Ba2IrTaO6 (Fm-3m) by r²SCAN + spin-orbit coupling -> spin splitting ΔE_VB 0.00 meV, spin-splitting coefficient α_VB 0.00 eV Å, conduction-band spin splitting 0.00 meV, linear spin-splitting coefficient of the conduction band 0.00 eV Å
Al2S4Zn (I-42m) by r²SCAN + spin-orbit coupling -> spin splitting ΔE_VB 0.00 meV, conduction-band spin splitting 0.00 meV
C10H10Cl2N6O (P-1) by r²SCAN + spin-orbit coupling -> spin splitting ΔE_VB 0.00 meV, spin-splitting coefficient α_VB 0.00 eV Å, conduction-band spin splitting 0.00 meV, linear spin-splitting coefficient of the conduction band 0.00 eV Å
Br3Ir (C2/m) by r²SCAN + spin-orbit coupling -> spin splitting ΔE_VB 0.00 meV, spin-splitting coefficient α_VB 0.00 eV Å, conduction-band spin splitting 0.00 meV, linear spin-splitting coefficient of the conduction band 0.00 eV Å
FInO3Ra2 (P4/nmm) by r²SCAN + spin-orbit coupling -> spin splitting ΔE_VB 0.00 meV, spin-splitting coefficient α_VB 0.00 eV Å, conduction-band spin splitting 0.00 meV, linear spin-splitting coefficient of the conduction band 0.00 eV Å
Ac2Te2S (Cmc21) by r²SCAN + spin-orbit coupling -> spin splitting ΔE_VB 10 meV, spin-splitting coefficient α_VB 0.14 eV Å, conduction-band spin splitting 0.00 meV, linear spin-splitting coefficient of the conduction band 0.08 eV Å
tetragonal ILiO3 by r²SCAN + spin-orbit coupling -> spin splitting ΔE_VB 0.00 meV, spin-splitting coefficient α_VB 0.00 eV Å, conduction-band spin splitting 0.00 meV, linear spin-splitting coefficient of the conduction band 0.00 eV Å
ordered Cs1.5Na0.5HgCl4 (P-3m1) by r²SCAN + spin-orbit coupling -> spin splitting ΔE_VB 0.00 meV, spin-splitting coefficient α_VB 0.00 eV Å, conduction-band spin splitting 0.00 meV, linear spin-splitting coefficient of the conduction band 0.00 eV Å
AgAsCs2I6 (Fm-3m) by r²SCAN + spin-orbit coupling -> spin splitting ΔE_VB 0.00 meV, spin-splitting coefficient α_VB 0.00 eV Å, conduction-band spin splitting 0.00 meV, linear spin-splitting coefficient of the conduction band 0.00 eV Å
HgC2NH2I2 (P-1) by r²SCAN + spin-orbit coupling -> spin splitting ΔE_VB 0.00 meV, spin-splitting coefficient α_VB 0.00 eV Å, conduction-band spin splitting 0.00 meV, linear spin-splitting coefficient of the conduction band 0.00 eV Å
ordered SrTe0.5S0.5 (R-3m) by r²SCAN + spin-orbit coupling -> spin splitting ΔE_VB 0.00 meV, spin-splitting coefficient α_VB 0.00 eV Å, conduction-band spin splitting 0.00 meV, linear spin-splitting coefficient of the conduction band 0.00 eV Å
AlCd2NaO4 (I-42m) by r²SCAN + spin-orbit coupling -> spin splitting ΔE_VB 0.00 meV, conduction-band spin splitting 0.00 meV
Ba(ClO3)2·H2O (C2/c) by r²SCAN + spin-orbit coupling -> spin splitting ΔE_VB 0.00 meV, spin-splitting coefficient α_VB 0.00 eV Å, conduction-band spin splitting 0.00 meV, linear spin-splitting coefficient of the conduction band 0.00 eV Å
InLiO4Si olivine by r²SCAN + spin-orbit coupling -> spin splitting ΔE_VB 0.00 meV, spin-splitting coefficient α_VB 0.00 eV Å, conduction-band spin splitting 0.00 meV, linear spin-splitting coefficient of the conduction band 0.00 eV Å
Br3CuFr (I4/mmm) by r²SCAN + spin-orbit coupling -> spin splitting ΔE_VB 0.00 meV, spin-splitting coefficient α_VB 0.00 eV Å, conduction-band spin splitting 0.00 meV, linear spin-splitting coefficient of the conduction band 0.00 eV Å
CsTlPbF6 (P312) by r²SCAN + spin-orbit coupling -> spin splitting ΔE_VB 1 meV, conduction-band spin splitting 88 meV
cuspidine-type F2O7Si2Sr4 by r²SCAN + spin-orbit coupling -> spin splitting ΔE_VB 0.00 meV, spin-splitting coefficient α_VB 0.00 eV Å, conduction-band spin splitting 0.00 meV, linear spin-splitting coefficient of the conduction band 0.00 eV Å
Li2N2Zr (P-3m1) by r²SCAN + spin-orbit coupling -> spin splitting ΔE_VB 0.00 meV, spin-splitting coefficient α_VB 0.00 eV Å, conduction-band spin splitting 0.00 meV, linear spin-splitting coefficient of the conduction band 0.00 eV Å
MoTe2 (P-6m2) by r²SCAN + spin-orbit coupling -> spin splitting ΔE_VB 60 meV, conduction-band spin splitting 12 meV
C34H24N6O10Zn2 (P-1) by r²SCAN + spin-orbit coupling -> spin splitting ΔE_VB 0.00 meV, spin-splitting coefficient α_VB 0.00 eV Å, conduction-band spin splitting 0.00 meV, linear spin-splitting coefficient of the conduction band 0.00 eV Å
BiBr6CsIn2 (R3) by r²SCAN + spin-orbit coupling -> spin splitting ΔE_VB 45 meV, spin-splitting coefficient α_VB 0.50 eV Å, conduction-band spin splitting 310 meV
C2H3Cl3 (Pnma) by r²SCAN + spin-orbit coupling -> spin splitting ΔE_VB 0.00 meV, spin-splitting coefficient α_VB 0.00 eV Å, conduction-band spin splitting 0.00 meV, linear spin-splitting coefficient of the conduction band 0.00 eV Å
H8N3Na (C222_1) by r²SCAN + spin-orbit coupling -> spin splitting ΔE_VB 0.00 meV, conduction-band spin splitting 0.00 meV
F6GeLi2 (P4_2/mnm) by r²SCAN + spin-orbit coupling -> spin splitting ΔE_VB 0.00 meV, spin-splitting coefficient α_VB 0.00 eV Å, conduction-band spin splitting 0.00 meV, linear spin-splitting coefficient of the conduction band 0.00 eV Å